| Crystal | Space group | Method | Magnetic moment [μB per formula unit] |
|---|---|---|---|
| tungsten(V) oxide (W2O5) | P2/m, monoclinic | r²SCAN | 0.00 |